Computed values

| Formula | Symmetry | Theory | Crystal density [g/cm³] |
|---|---|---|---|
| LaCsF4 | P4/mmm | r2SCAN meta-GGA | 4.84 |